Simulation summary

We ran r²SCAN on Tb3Cu4Si4 (space group Immm, orthorhombic) and found that its resistivity ρ_a at T = 300 K is 14 μΩ-cm, its resistivity ρ_b at T = 300 K is 23 μΩ-cm and its electrical resistivity along the c axis at 300 K is 35 μΩ-cm. We ran r²SCAN on NiAs-type titanium monoarsenide and found that its resistivity ρ_a at T = 300 K is 48 μΩ-cm and its electrical resistivity along the c axis at 300 K is 21 μΩ-cm.